{"formula": "BiGe2SbTe5", "sg": "P3m1", "xc": "r²SCAN+rVV10", "unit cell volume [Å³]": 275.0, "number of formula units Z": 1, "volume per atom [Å³]": 30.56}
{"formula": "CuIrS2", "sg": "R-3m, no. 166", "xc": "PET-OMat-S (machine-learned potential)", "unit cell volume (hexagonal axes) [Å³]": 224.9, "number of formula units Z": 3}
{"formula": "Pd4BiAs3", "sg": "Imm2, no. 44", "xc": "PET-MAD-S 1.6 (machine-learned potential)", "unit cell volume (16 atoms) [Å³]": 294.8}
{"formula": "K2MgPbTe4", "sg": "I-42m, no. 121", "xc": "PET-OMAD-S (machine-learned potential)", "unit cell volume (16 atoms) [Å³]": 532.6}
{"formula": "CaGa2Bi2", "sg": "P63/mmc, no. 194", "xc": "MACE-MPA-0 (machine-learned potential)", "unit cell volume [Å³]": 306.7, "number of atoms in the cell": 10}
{"formula": "CeIrSi", "sg": "P213, no. 198", "xc": "PBE", "unit cell volume (12 atoms) [Å³]": 252.6}
{"formula": "Sc3NbO", "sg": "Pm-3m, no. 221", "xc": "r2SCAN", "unit cell volume [Å³]": 86.85, "number of atoms in the cell": 5}
{"formula": "MgCdSn", "sg": "F-43m, no. 216", "xc": "r2SCAN", "unit cell volume [Å³]": 302.4, "number of atoms in the cell": 12, "volume per atom [Å³]": 25.20}